- SrMgRuGa2 (space group P4/mmm): r²SCAN visible light transmission (VLT) through a 10 nm film 34 %, energy width ΔE of the hyperbolic window 0.00 eV, mean ε2 over 800–2500 nm (interband only, no Drude term) 2.8
- HfCrSi (hafnium chromium silicide) (space group #189): r²SCAN mean ε2 over 800–2500 nm (interband only, no Drude term) 27
- Cu6AmO8Cl (space group #225): r²SCAN+U Cu-site Vzz -8.08 ×10²¹ V/m², EFG asymmetry parameter η at the Cu site 0.04, magnitude of e²qQ/h at the Cu site 43.0 MHz, max. NQR freq. (Cu) 21.5 MHz, Cl-site Vzz -0.73 ×10²¹ V/m², EFG asymmetry parameter η at the Cl site 0.00
- low quartz (silicon dioxide), zirconium replacing silicon next to a missing silicon atom (Zr_Si–v_Si): HSE (remark: Zr_Si–v_Si(-2) can rearrange into a lower defect; Zr_Si–v_Si(-2) may not be converged; Zr_Si–v_Si can rearrange into a lower defect) trap level Et − Ev (2-/-) 5.92 eV, trap depth Ec − Et (2-/-) 1.86 eV
- LaTiSb3 (space group Pbcm): r²SCAN+rVV10 ρλ figure of merit along the worst transport axis 123 ×10⁻¹⁶ Ω m²
- Be3(AsO4)2 (space group #15): r²SCAN shifted to the HSE06 gap direct-transition absorption onset at α = 1 × 10⁴ cm⁻¹ 6.68 eV, theoretical onset–gap separation (E_onset − E_gap) 0.25 eV, direct-transition absorption onset at α = 10 × 10⁴ cm⁻¹ 7.29 eV, direct absorption coefficient at 589 nm 0.00 per μm, maximum theoretical PV efficiency for a 0.5-micrometer-thick absorber (direct absorption only) 0.0 %
- Y2MnSnO6 (space group R3), at 300 K: r²SCAN+U lattice thermal conductivity κL 7.4 W m⁻¹ K⁻¹, isotope-pure lattice thermal conductivity (LTC) 7.4 W m⁻¹ K⁻¹, lattice thermal conductivity of a polycrystal with 100 nm grains 4.5 W m⁻¹ K⁻¹, lattice thermal diffusivity 2.9 mm²/s, heat capacity at constant volume (Cv) 2.53 MJ/(m³ K), heat-capacity-weighted mean anharmonic linewidth relative to frequency (%) 1.9
- Hf4AuSi4 (hafnium gold silicide) (space group #12): r²SCAN Hf 5d partial density of states at the Fermi level per eV per Hf atom 0.60, Au 5d partial density of states at the Fermi level per eV per Au atom 0.14, Si 3p partial density of states at the Fermi level per eV per Si atom 0.11
- Ba2RhPt3Sb4 (barium rhodium platinum antimonide) (space group #115): r²SCAN Ba 5d partial density of states at the Fermi level per eV per Ba atom 0.49, Rh 4d partial density of states at the Fermi level per eV per Rh atom 1.05, Pt 5d partial density of states at the Fermi level per eV per Pt atom 0.38, Sb 5s partial density of states at the Fermi level per eV per Sb atom 0.077, Sb 5p partial density of states at the Fermi level per eV per Sb atom 0.47
- Rb2Pa2O5F2 (space group #139): HSE theoretical direct band gap 4.90 eV, theoretical E_gap with SO coupling 4.04 eV, theoretical lowest direct energy gap with spin–orbit effects 4.32 eV
- YbPuSi2O7 (space group C2): r²SCAN+U volume 13.3 A^3/atom
- Hf4Ir2In5 (space group Pbam): r²SCAN volume 20.7 A^3/atom